Computed values

Task: estimate the r2SCAN+U result for SrCeO2I (Cmcm).
Answer: principal component of the electric field gradient at the strontium site 8.75 ×10²¹ V/m², EFG asymmetry (Sr) 0.15, magnitude of the Sr quadrupole coupling constant 64.5 MHz, max. NQR freq. (Sr) 10.7 MHz, principal component of the electric field gradient at the oxygen site 0.99 ×10²¹ V/m² and EFG asymmetry (O) 0.19

Q: What does r2SCAN+rVV10 give for monoclinic C$_{16}$H$_{12}$ClNO$_2$S (Cc, No. 9)?
A: The principal component of the electric field gradient at the nitrogen site is -5.94 ×10²¹ V/m², the EFG asymmetry (N) is 0.64, the magnitude of the N quadrupole coupling constant is 2.94 MHz, the max. NQR freq. (N) is 2.68 MHz, the principal component of the electric field gradient at the sulfur site is 15.7 ×10²¹ V/m² and the EFG asymmetry (S) is 0.53.

Q: What does DFT-r2SCAN give for weberite-type TaHo$_3$O$_7$?
A: The principal component of the electric field gradient at the tantalum site is 30.2 ×10²¹ V/m², the EFG asymmetry (Ta) is 0.02, the magnitude of the Ta quadrupole coupling constant is 2316 MHz and the max. NQR freq. (Ta) is 496 MHz.

Task: estimate the r2SCAN+rVV10 result for trigonal Bi$_2$Ba$_3$ (P$\bar{3}$m1, No. 164).
Answer: principal component of the electric field gradient at the bismuth site -0.42 ×10²¹ V/m², EFG asymmetry (Bi) 0.00, magnitude of the Bi quadrupole coupling constant 4.31 MHz and max. NQR freq. (Bi) 0.719 MHz

Q: What does DFT-r2SCAN give for hexagonal ZrNi$_2$Si (P6$_3$/mmc, No. 194)?
A: The principal component of the electric field gradient at the nickel site is -0.26 ×10²¹ V/m², the EFG asymmetry (Ni) is 0.00, the magnitude of the Ni quadrupole coupling constant is 1.03 MHz, the max. NQR freq. (Ni) is 0.517 MHz, the principal component of the electric field gradient at the zirconium site is -4.89 ×10²¹ V/m² and the EFG asymmetry (Zr) is 0.00.

Q: What does DFT-r2SCAN give for tetragonal AlLa$_8$ (I4/mmm, No. 139)?
A: The principal component of the electric field gradient at the aluminum site is 0.65 ×10²¹ V/m², the EFG asymmetry (Al) is 0.00, the magnitude of the Al quadrupole coupling constant is 2.31 MHz and the max. NQR freq. (Al) is 0.694 MHz.

Task: estimate the r2SCAN+rVV10 result for Ac5GaTe8 (I-4).
Answer: principal component of the electric field gradient at the gallium site 2.73 ×10²¹ V/m², EFG asymmetry (Ga) 0.00, magnitude of the Ga quadrupole coupling constant 11.3 MHz and max. NQR freq. (Ga) 5.64 MHz

Task: estimate the DFT-r2SCAN result for orthorhombic GdK$_2$F$_5$ (Pnma, No. 62).
Answer: principal component of the electric field gradient at the potassium site 1.30 ×10²¹ V/m², EFG asymmetry (K) 0.96, magnitude of the K quadrupole coupling constant 1.89 MHz, max. NQR freq. (K) 1.08 MHz, principal component of the electric field gradient at the gadolinium site -10.7 ×10²¹ V/m² and EFG asymmetry (Gd) 0.49

Q: What does DFT-r2SCAN give for BaSr2Al6 (P6/mmm)?
A: The principal component of the electric field gradient at the barium site is -4.45 ×10²¹ V/m², the EFG asymmetry (Ba) is 0.00, the magnitude of the Ba quadrupole coupling constant is 25.4 MHz, the max. NQR freq. (Ba) is 12.7 MHz, the principal component of the electric field gradient at the strontium site is -1.01 ×10²¹ V/m² and the EFG asymmetry (Sr) is 0.00.

Task: estimate the r2SCAN+rVV10 result for trigonal Nb$_2$TaSe$_2$S$_4$ (P3m1, No. 156).
Answer: principal component of the electric field gradient at the tantalum site -18.2 ×10²¹ V/m², EFG asymmetry (Ta) 0.00, magnitude of the Ta quadrupole coupling constant 1396 MHz and max. NQR freq. (Ta) 299 MHz

Q: What does DFT-r2SCAN give for cubic Ga$_3$FeSr (Pm$\bar{3}$m, No. 221)?
A: The principal component of the electric field gradient at the strontium site is 0.00 ×10²¹ V/m², the principal component of the electric field gradient at the iron site is 0.00 ×10²¹ V/m², the principal component of the electric field gradient at the gallium site is -15.2 ×10²¹ V/m², the EFG asymmetry (Ga) is 0.00, the magnitude of the Ga quadrupole coupling constant is 63.0 MHz and the max. NQR freq. (Ga) is 31.5 MHz.

Q: What does DFT-r2SCAN give for orthorhombic Cu$_3$Ni$_2$Ba (Cmcm, No. 63)?
A: The principal component of the electric field gradient at the barium site is -14.0 ×10²¹ V/m², the EFG asymmetry (Ba) is 0.03, the magnitude of the Ba quadrupole coupling constant is 79.6 MHz, the max. NQR freq. (Ba) is 39.8 MHz, the principal component of the electric field gradient at the nickel site is -0.51 ×10²¹ V/m² and the EFG asymmetry (Ni) is 0.86.

Q: What does DFT-r2SCAN give for Sc3Cu3Ge2Si (P-62m)?
A: The principal component of the electric field gradient at the scandium site is 1.61 ×10²¹ V/m², the EFG asymmetry (Sc) is 0.90, the magnitude of the Sc quadrupole coupling constant is 8.55 MHz, the max. NQR freq. (Sc) is 1.67 MHz, the principal component of the electric field gradient at the copper site is -0.12 ×10²¹ V/m² and the EFG asymmetry (Cu) is 0.74.

Q: What does r2SCAN+rVV10 give for orthorhombic OsK$_2$COBr$_5$ (Pnma, No. 62)?
A: The principal component of the electric field gradient at the potassium site is 0.65 ×10²¹ V/m², the EFG asymmetry (K) is 0.30, the magnitude of the K quadrupole coupling constant is 0.954 MHz, the max. NQR freq. (K) is 0.484 MHz and the EFG asymmetry (C) is 0.00.

Q: What does DFT-r2SCAN give for TaAgAu2 (R3m)?
A: The principal component of the electric field gradient at the tantalum site is 13.7 ×10²¹ V/m², the EFG asymmetry (Ta) is 0.00, the magnitude of the Ta quadrupole coupling constant is 1051 MHz and the max. NQR freq. (Ta) is 225 MHz.

Q: What does DFT-r2SCAN give for tetragonal InMgSrGe$_2$ (I$\bar{4}$m2, No. 119)?
A: The principal component of the electric field gradient at the germanium site is -12.1 ×10²¹ V/m², the EFG asymmetry (Ge) is 0.63, the magnitude of the Ge quadrupole coupling constant is 57.5 MHz and the max. NQR freq. (Ge) is 9.26 MHz.

Q: What does r2SCAN+U give for LaYCo2O6 (Pmc21)?
A: The principal component of the electric field gradient at the lanthanum site is -10.9 ×10²¹ V/m², the EFG asymmetry (La) is 0.96, the magnitude of the La quadrupole coupling constant is 54.5 MHz, the max. NQR freq. (La) is 10.5 MHz, the principal component of the electric field gradient at the yttrium site is -6.09 ×10²¹ V/m² and the EFG asymmetry (Y) is 0.50.

Q: What does r2SCAN+rVV10 give for Rb2ReI2Br4 (I4/m)?
A: The principal component of the electric field gradient at the rubidium site is 0.23 ×10²¹ V/m², the EFG asymmetry (Rb) is 0.00, the magnitude of the Rb quadrupole coupling constant is 0.744 MHz, the max. NQR freq. (Rb) is 0.372 MHz, the principal component of the electric field gradient at the rhenium site is 5.54 ×10²¹ V/m² and the EFG asymmetry (Re) is 0.00.

Q: What does DFT-r2SCAN give for tetragonal Al$_3$Mn$_4$W (P4/mmm, No. 123)?
A: The principal component of the electric field gradient at the tungsten site is 5.36 ×10²¹ V/m² and the EFG asymmetry (W) is 0.00.

Task: estimate the DFT-r2SCAN result for tetragonal SnRh$_2$SrSb (P4/nmm, No. 129).
Answer: principal component of the electric field gradient at the strontium site 1.71 ×10²¹ V/m², EFG asymmetry (Sr) 0.00, magnitude of the Sr quadrupole coupling constant 12.6 MHz, max. NQR freq. (Sr) 2.10 MHz, principal component of the electric field gradient at the tin site -11.0 ×10²¹ V/m² and EFG asymmetry (Sn) 0.00

Q: What does r2SCAN+rVV10 give for K2PbInBr5 (Cmc21)?
A: The principal component of the electric field gradient at the lead site is -7.83 ×10²¹ V/m², the EFG asymmetry (Pb) is 0.34, the principal component of the electric field gradient at the indium site is 4.42 ×10²¹ V/m², the EFG asymmetry (In) is 0.38, the magnitude of the In quadrupole coupling constant is 82.5 MHz and the max. NQR freq. (In) is 13.6 MHz.

Task: estimate the DFT-r2SCAN result for tetragonal RhNi$_6$Mn (P4/mmm, No. 123).
Answer: principal component of the electric field gradient at the manganese site -0.84 ×10²¹ V/m², EFG asymmetry (Mn) 0.00, magnitude of the Mn quadrupole coupling constant 6.68 MHz, max. NQR freq. (Mn) 2.00 MHz, principal component of the electric field gradient at the rhodium site 4.28 ×10²¹ V/m² and EFG asymmetry (Rh) 0.00

Q: What does DFT-r2SCAN give for orthorhombic MoV$_{12}$Ge$_3$ (Pmmm, No. 47)?
A: The principal component of the electric field gradient at the molybdenum site is -3.88 ×10²¹ V/m², the EFG asymmetry (Mo) is 0.75, the magnitude of the Mo quadrupole coupling constant is 2.06 MHz and the max. NQR freq. (Mo) is 0.569 MHz.

Task: estimate the DFT-r2SCAN result for tetragonal NbTbBa$_2$O$_6$ (I4/m, No. 87).
Answer: principal component of the electric field gradient at the barium site -4.42 ×10²¹ V/m², EFG asymmetry (Ba) 0.00, magnitude of the Ba quadrupole coupling constant 25.2 MHz, max. NQR freq. (Ba) 12.6 MHz, principal component of the electric field gradient at the niobium site 0.198 ×10²¹ V/m² and EFG asymmetry (Nb) 0.00

Q: What does DFT-r2SCAN give for Na2Tl(CO3)(PO4) (P2_1/m, monoclinic)?
A: The principal component of the electric field gradient at the carbon site is 3.05 ×10²¹ V/m², the EFG asymmetry (C) is 0.41, the principal component of the electric field gradient at the phosphorus site is 1.04 ×10²¹ V/m² and the EFG asymmetry (P) is 0.74.

Q: What does r2SCAN+rVV10 give for orthorhombic C$_{12}$H$_8$Br$_2$N$_4$Ni (Fdd2, No. 43)?
A: The principal component of the electric field gradient at the nickel site is -5.89 ×10²¹ V/m², the EFG asymmetry (Ni) is 0.01, the magnitude of the Ni quadrupole coupling constant is 23.1 MHz, the max. NQR freq. (Ni) is 11.5 MHz, the principal component of the electric field gradient at the bromine site is -18.2 ×10²¹ V/m² and the EFG asymmetry (Br) is 0.26.

Q: What does DFT-r2SCAN give for monoclinic Cr$_4$Sc$_2$Ge$_3$C$_3$ (C2/c, No. 15)?
A: The principal component of the electric field gradient at the scandium site is -1.07 ×10²¹ V/m², the EFG asymmetry (Sc) is 0.73, the magnitude of the Sc quadrupole coupling constant is 5.71 MHz and the max. NQR freq. (Sc) is 1.15 MHz.

Q: What does DFT-r2SCAN give for rhombohedral MgZrS$_3$O$_{12}$ (R3c, No. 161)?
A: The principal component of the electric field gradient at the magnesium site is 0.083 ×10²¹ V/m², the EFG asymmetry (Mg) is 0.00, the magnitude of the Mg quadrupole coupling constant is 0.401 MHz, the max. NQR freq. (Mg) is 0.120 MHz, the principal component of the electric field gradient at the zirconium site is 1.79 ×10²¹ V/m² and the EFG asymmetry (Zr) is 0.00.

Q: What does DFT-r2SCAN give for monoclinic Rh$_6$Ni$_2$Mo (C2/m, No. 12)?
A: The principal component of the electric field gradient at the molybdenum site is 0.52 ×10²¹ V/m², the EFG asymmetry (Mo) is 0.69, the magnitude of the Mo quadrupole coupling constant is 0.278 MHz, the max. NQR freq. (Mo) is 0.077 MHz, the principal component of the electric field gradient at the nickel site is 0.30 ×10²¹ V/m² and the EFG asymmetry (Ni) is 0.93.

Task: estimate the r2SCAN+rVV10 result for CsNaThCl6 (P-31c).
Answer: principal component of the electric field gradient at the cesium site -2.20 ×10²¹ V/m², EFG asymmetry (Cs) 0.00, magnitude of the Cs quadrupole coupling constant 0.182 MHz, max. NQR freq. (Cs) 0.039 MHz, principal component of the electric field gradient at the sodium site 0.00 ×10²¹ V/m² and principal component of the electric field gradient at the thorium site -1.73 ×10²¹ V/m²

Q: What does r2SCAN+rVV10 give for Tl2Po5 (C2/m)?
A: The principal component of the electric field gradient at the thallium site is 8.09 ×10²¹ V/m² and the EFG asymmetry (Tl) is 0.63.

Q: What does r2SCAN+rVV10 give for tetragonal InAgSiSe$_4$ (I$\bar{4}$, No. 82)?
A: The principal component of the electric field gradient at the silicon site is 1.03 ×10²¹ V/m², the EFG asymmetry (Si) is 0.00, the principal component of the electric field gradient at the selenium site is -23.7 ×10²¹ V/m² and the EFG asymmetry (Se) is 0.80.